crystal; symmetry; functional; remark; magnetic moment [μB per formula unit]
LiZr8CoPd8Pb8; P-42m, tetragonal; r²SCAN; -; 0.00
HgTe2; P3221, trigonal; HSEsol; -; 0.00
TlCuSb2Te4; R3m, rhombohedral; r²SCAN; -; 0.00
CuReO4; P-1; r2SCAN+U+rVV10; -; 0.00
FePt6Pd; Pmm2, orthorhombic; HSE; another spin order may be lower; 6.39
BeGaAlO4; R-3, rhombohedral; r²SCAN; -; 0.00
Am2Zr7O16; R-3, rhombohedral; r²SCAN; -; 14.0
ScNiNO; Pmmm, orthorhombic; HSE; -; 0.00
V2Mn21C6; P1; r²SCAN; -; 5.27
Ca2BiI; R-3m, rhombohedral; r2SCAN+rVV10; -; 0.00
NaCr2S4; C2/m, monoclinic; GGA-PBE; -; 0.00
BaSi2B2O8; P321, trigonal; r²SCAN; -; 0.00
TlBi2PuO8; C2/m, monoclinic; r²SCAN; -; 0.00
Na2Co2S2Cl; I4/mmm, tetragonal; r2SCAN+rVV10; the magnetic order is undecided; 5.00
NaGaTe3; Pnma, orthorhombic; r2SCAN+rVV10; -; 0.00
AgMnO2; P63/mmc, hexagonal; GGA-PBE; another spin order may be lower; 3.99
IrRhCo2; P3m1, trigonal; revTPSS; another spin order may be lower; 3.52
PtWO4; P-1, triclinic; r2SCAN+U; -; 0.00
Hf4ZnC2N; R-3m, rhombohedral; r²SCAN; -; 0.00
Cr2PtSe2Te4; P3m1, trigonal; GGA-PBEsol; another spin order may be lower; 5.19
CaV2O5; Pmmn, orthorhombic; HSE; not the ground state; 2.0
beta-pyrochlore CsOs2O6; -; revPBE; -; 0.00
Rb2MgSnO4; P2/m, monoclinic; r²SCAN; -; 0.00
Gd3CoGa5; P-62m, hexagonal; r²SCAN; -; 0.00
CoAl3O6; R32, rhombohedral; r²SCAN; -; 0.00
Sc5Sb3S; P63/mcm, hexagonal; r²SCAN; -; 0.00
GaCoF6; R-3, rhombohedral; r2SCAN+SOC; another spin order may be lower; 4.00
6R-calcium digermanide; -; rev-vdW-DF2; -; 0.00
Mg2ThSiN4; P3121; r²SCAN; -; 0.00
USb2 (uranium diantimonide); P4/nmm, tetragonal; AM05; -; 0.00
CuAlF6; R-3, rhombohedral; r²SCAN; -; 2.0
paraelectric lithium metatantalate; -; r2SCAN+rVV10; -; 0.00